DFT results

HSE12s run on CaLa2SnC (calcium lanthanum tin carbide) (P4/mmm, #123) finished: unit-cell volume = 137.4 Å³, number of formula units Z = 1
r²SCAN+SOC run on Pt8Li intermetallic (I4/mmm, #139) finished: unit-cell volume = 266.8 Å³, number of atoms in the cell = 18, volume per atom = 14.82 Å³
r²SCAN+U run on MnPdF6 (manganese palladium fluoride) (R-3, #148) finished: unit-cell volume (hexagonal axes) = 301.7 Å³, number of atoms in the cell = 24
PET-MAD-S 1.6 (machine-learned potential) run on In2AsSb (P3m1, #156) finished: unit-cell volume = 126.3 Å³, number of formula units Z = 1, volume per atom = 31.57 Å³
r²SCAN+rVV10 run on C12H11Br4NO2 (P21, #4) finished: unit-cell volume (Z = 2) = 711.0 Å³
r²SCAN+rVV10 run on Ga2SiS5 (P42/m, #84) finished: unit-cell volume (Z = 4) = 690.9 Å³
r²SCAN run on Nb3N (Cmcm) finished: unit-cell volume = 239.8 Å³, number of atoms in the cell = 16
r²SCAN+rVV10 run on cesium hexabromobismuthate(III) (Fm-3m, #225) finished: unit-cell volume (Z = 4) = 1856 Å³, volume per atom = 46.39 Å³
HISS+SOC run on SnSrP2O8 (P-3, #147) finished: unit-cell volume (12 atoms) = 154.6 Å³
r²SCAN+rVV10 run on Ir3BSb (P1, #1) finished: unit-cell volume = 1237 Å³, number of atoms in the cell = 80
r²SCAN run on Ca2MgIn2 intermetallic (P4/mbm, #127) finished: unit-cell volume (10 atoms) = 292.9 Å³
r²SCAN+rVV10 run on K2LiRhBr6 (potassium lithium rhodium bromide) (P-3m1, #164) finished: unit-cell volume (10 atoms) = 282.8 Å³
MACE-MPA-0 (machine-learned potential) run on ScTa4Fe5 intermetallic (P4/mmm, #123) finished: unit-cell volume (10 atoms) = 144.5 Å³
PET-OMAD-S (machine-learned potential) run on Hg2AuAgTe2I2 (Pmc21, #26) finished: unit-cell volume = 527.3 Å³, number of formula units Z = 2, volume per atom = 32.96 Å³
r²SCAN run on BeZnS2 (beryllium zinc sulfide) (Pmn21, #31) finished: unit-cell volume = 134.8 Å³, number of formula units Z = 2
r²SCAN run on Hf3Zr2In3 (Pmmm) finished: unit-cell volume = 174.7 Å³, number of atoms in the cell = 8
MACE-MPA-0 (machine-learned potential) run on zinc silicon arsenide (P4/mmm, #123) (remark: doubtful: it relaxed to a cell whose proportions differ from the given one's by over 8%) finished: unit-cell volume = 71.10 Å³, number of formula units Z = 1
r²SCAN+rVV10 run on Y4CN2 (R-3m, #166) finished: unit-cell volume (hexagonal axes) = 381.1 Å³, number of atoms in the cell = 21, volume per atom = 18.15 Å³
r²SCAN run on La2PdAu3Sn2 (P3m1) finished: unit-cell volume = 188.8 Å³, number of formula units Z = 1, volume per atom = 23.60 Å³
r²SCAN run on LiLuO2 (lithium lutetium oxide) (I41/amd, #141) finished: unit-cell volume = 190.6 Å³, number of atoms in the cell = 16, volume per atom = 11.91 Å³
PBEsol run on InGaSb2 (indium gallium antimonide) (Pmn21, #31) finished: unit-cell volume = 503.8 Å³, number of atoms in the cell = 16
BEEF-vdW run on Ti2Co3Ga (R-3m) finished: unit-cell volume (hexagonal axes, 18 atoms) = 233.3 Å³
rVV10 run on C6Cl6 (P21/c) finished: unit-cell volume (24 atoms) = 436.9 Å³
PBEsol run on Lu4FeCo3C4 (lutetium iron cobalt carbide) (P-4m2, #115) finished: unit-cell volume (24 atoms) = 329.5 Å³
TM run on Mg2NiCu3 (R-3m) finished: unit-cell volume (hexagonal axes) = 242.9 Å³, number of atoms in the cell = 18
r²SCAN run on Sn5Si (tin silicide) (P-1, #2) finished: unit-cell volume (12 atoms) = 389.0 Å³
r²SCAN+rVV10 run on Ra2Fr3SbBr4 (P4/mmm, #123) finished: unit-cell volume = 402.3 Å³, number of formula units Z = 1
PBE+U run on MgCoVO4 (magnesium cobalt vanadium oxide) (Pnma, #62) finished: unit-cell volume = 284.8 Å³, number of formula units Z = 4, volume per atom = 10.17 Å³
MACE-MPA-0 (machine-learned potential) run on NbVF6 (niobium vanadium fluoride) (I4/mmm, #139) finished: unit-cell volume = 272.7 Å³, number of atoms in the cell = 16, volume per atom = 17.04 Å³
MACE-MPA-0 (machine-learned potential) run on Nb2Se5 (niobium selenide) (I4/mmm, #139) finished: unit-cell volume (14 atoms) = 567.8 Å³
PET-OMAD-S (machine-learned potential) run on BaAg3Pb intermetallic (I4mm, #107) finished: unit-cell volume = 261.3 Å³, number of atoms in the cell = 10
r²SCAN run on Sr3Se2Te (P-3m1) finished: unit-cell volume = 198.7 Å³, number of formula units Z = 1